Calculations on C2H4F7OSb (P21/c) with r²SCAN+rVV10 yield a Sb 5s orbital occupancy per atom of 0.6, a centre of gravity of the occupied Sb 5s states with respect to the top of the valence band of -6.47 eV, a Sb 5p orbital occupancy per atom of 0.8, a centre of gravity of the occupied Sb 5p states with respect to the top of the valence band of -3.34 eV, a H 1s orbital occupancy per atom of 0.7 and a centre of gravity of the occupied H 1s states with respect to the top of the valence band of -3.97 eV.
With r²SCAN, we obtain for tetragonal Zr$_2$TiAg (No. 123) a Zr 4d orbital occupancy per atom of 3.2, a centroid of the occupied Zr 4d PDOS (E$_F$ = 0) of -1.40 eV, a Ti 3d orbital occupancy per atom of 2.8, a centroid of the occupied Ti 3d PDOS (E$_F$ = 0) of -1.17 eV, an Ag 4d orbital occupancy per atom of 9.7 and a centroid of the occupied Ag 4d PDOS (E$_F$ = 0) of -5.32 eV.
With r²SCAN, we obtain for orthorhombic TaNb$_2$O$_7$F (No. 65) a F 2p orbital occupancy per atom of 5.6 and a centre of gravity of the occupied F 2p states with respect to the top of the valence band of -4.06 eV.
With r²SCAN, we obtain for hexagonal La$_7$Ni$_5$In$_6$Ge$_3$ (No. 174) a Ge 4p orbital occupancy per atom of 3.0 and a centroid of the occupied Ge 4p PDOS (E$_F$ = 0) of -2.23 eV.
Calculations on tetragonal ZrNb$_4$Ir$_5$ (No. 123) with r²SCAN yield a Zr 4d orbital occupancy per atom of 3.1, a centroid of the occupied Zr 4d PDOS (E$_F$ = 0) of -2.68 eV, a Nb 4d orbital occupancy per atom of 4.2, a centroid of the occupied Nb 4d PDOS (E$_F$ = 0) of -2.78 eV, an Ir 5d orbital occupancy per atom of 7.9 and a centroid of the occupied Ir 5d PDOS (E$_F$ = 0) of -3.22 eV.
Calculations on Rb₂PdI₂Cl₂ (Pmm2) with r²SCAN+rVV10 yield a Rb 4p orbital occupancy per atom of 6.0, a centre of gravity of the occupied Rb 4p states with respect to the top of the valence band of -9.91 eV, a Pd 4d orbital occupancy per atom of 9.0, a centre of gravity of the occupied Pd 4d states with respect to the top of the valence band of -1.74 eV, an I 5p orbital occupancy per atom of 5.4 and a centre of gravity of the occupied I 5p states with respect to the top of the valence band of -1.58 eV.
With r²SCAN, we obtain for tetragonal LaRh$_2$Al$_2$ (No. 129) a La 5d orbital occupancy per atom of 2.0, a centroid of the occupied La 5d PDOS (E$_F$ = 0) of -2.71 eV, a La 4f orbital occupancy per atom of 0.2, a centroid of the occupied La 4f PDOS (E$_F$ = 0) of -1.98 eV, a Rh 4d orbital occupancy per atom of 8.5 and a centroid of the occupied Rh 4d PDOS (E$_F$ = 0) of -2.65 eV.
With r²SCAN, we obtain for cubic Cs$_2$NaIrF$_6$ (No. 225) a Cs 5p orbital occupancy per atom of 5.9, a centre of gravity of the occupied Cs 5p states with respect to the top of the valence band of -7.26 eV, an Ir 5d orbital occupancy per atom of 7.0, a centre of gravity of the occupied Ir 5d states with respect to the top of the valence band of -1.75 eV, a F 2p orbital occupancy per atom of 5.7 and a centre of gravity of the occupied F 2p states with respect to the top of the valence band of -4.64 eV.